TiSi3O8 (C2/m); DFT-r2SCAN; unit cell volume (24 atoms) 202.0 Å³
Mg₂ScSbN₄ (Pmn2₁); DFT-HSE06; unit cell volume 217.8 Å³; number of formula units Z 2
Li₂GeS₃ (Cc); r²SCAN+rVV10; volume of the unit cell (24 atoms) 479.8 Å³
Pd7Ni2Sn2Sb (P-3m1); PET-MAD-S 1.6 (machine-learned potential); unit cell volume 185.9 Å³; number of formula units Z 1; volume per atom 15.49 Å³
MnSe₅ (P2/m); r²SCAN+rVV10; cell volume 135.7 Å³; number of formula units Z 1; volume per atom 22.61 Å³
In₃Ga₂SbAs₄ (Cm); DFT-PBEsol; unit cell volume (20 atoms) 539.8 Å³
TaNi5 (C2/m); DFT-r2SCAN; unit cell volume 137.8 Å³; number of atoms in the cell 12; volume per atom 11.48 Å³
MgAl₂PbO₆ (R3); DFT-r2SCAN; unit cell volume (hexagonal axes, 30 atoms) 299.8 Å³